Calculated properties

RbLi4Ag3F12 (space group Im-3, No. 204) by r²SCAN -> mean local plus induced spin moment per Ag atom 0.66 Bohr magnetons
cubic Cr(110) on monoclinic HfS3(001) by r2SCAN+rVV10 -> shortest distance across the interface 2.30 angstrom, interface dipole potential 0.0704 eV
Y3MgCo8 (space group R3m, No. 160) by r²SCAN -> ρ × λ (worst axis) 25.5 ×10⁻¹⁶ Ω m², charge-current spin polarization Pj 44 %
MgGa3Sn (space group Pmmn, No. 59) by r²SCAN -> DOS at the Fermi level 0.39 per eV per atom
(111)-oriented Heusler Pd2MnIn surface, terminated by half a plane of Mn over Pd by r²SCAN -> electron work function 3.81 eV
SnReS4 (space group C2/m) by HSE (remark: doubtful: it includes the strain energy of another functional's geometry) -> formation energy from the elements -0.34 eV/atom
Sc3Ni2 (space group R-3, No. 148) by r²SCAN -> distance between nearest nickel atoms 2.48 angstrom, nearest-neighbour Sc–Ni distance 2.58 angstrom
TiTa4S8 (space group P63/mmc, No. 194) by r²SCAN -> modulus of elasticity in shear 66.1 GPa, Young modulus 156 GPa, negative ratio of transverse to axial strain 0.18, volumetric mass density 7.17 g/cm3, K 77.0 GPa, Ranganathan–Ostoja-Starzewski anisotropy index 0.39